First-principles data

Within r²SCAN+rVV10 with HSE06 band edges, ZnSnSb2(110) contacted by TaRu(101) (remark: this method failed a lab check: a barrier's change between two metals on one substrate) is found to have a Schottky barrier height for electrons of 0.19 eV and a Schottky barrier height for holes of 0.17 eV. MgSb4Se7 in C2/m, No. 12 was studied in r²SCAN+rVV10, where its electron band mass equals 0.18 m₀. Within r2SCAN, Sc2Cu4ZnGa3 in P-4m2, No. 115 is found to have an atomic volume of 15.6 Å³ per atom. CoTaO4 in C2/m was studied in r²SCAN+U, where its energy above the ground-state hull equals 66 meV atom⁻¹, its calculated density equals 7.16 g cm⁻³ and its ΔEf with SOC equals -2.306 eV atom⁻¹.